Crystal	Method	Remark	Vibrational thermal conductivity at 100 K in the Allen–Feldman model [W/m-K]	Vibrational thermal conductivity at 150 K in the Allen–Feldman model [W/m-K]	Vibrational thermal conductivity at 200 K in the Allen–Feldman model [W/m-K]	Vibrational thermal conductivity at 250 K in the Allen–Feldman model [W/m-K]	Vibrational thermal conductivity at 400 K in the Allen–Feldman model [W/m-K]	Vibrational thermal conductivity at 500 K in the Allen–Feldman model [W/m-K]
amorphous Zn61Sn39 oxide	r2SCAN+rVV10	a learned potential made the glass; this method failed its lab check; its conductivities tend to be low	0.461	0.604	0.701	0.767	0.868	0.898